Ga2GeMgO6 (No. 146)
functional: r2SCAN
cell volume V (hexagonal axes, Z = 3): 288.3 Å³
volume per atom: 9.610 Å³

LiS3Ta (No. 161)
functional: r2SCAN
cell volume V (hexagonal axes, 30 atoms): 574.6 Å³

HgRh2O4 (Fd-3m)
functional: r2SCAN
cell volume V: 697.1 Å³
number of atoms in the cell: 56
volume per atom: 12.45 Å³

Ca2Fe3P2RuSi2 (No. 5)
functional: PET-OMat-S (machine-learned potential)
cell volume V: 304.7 Å³
number of atoms in the cell: 20

HfS2 (No. 137)
functional: LDA
cell volume V (6 atoms): 115.6 Å³
volume per atom: 19.27 Å³

WCr2Si6 (C222)
functional: PBEsol
cell volume V: 221.6 Å³
number of formula units Z: 2
volume per atom: 12.31 Å³

Ga5V4O16(PO4)·H2O (No. 1)
functional: HSEsol
cell volume V (33 atoms): 550.1 Å³

Cd2Sr (No. 74)
functional: WC
cell volume V (Z = 4): 332.6 Å³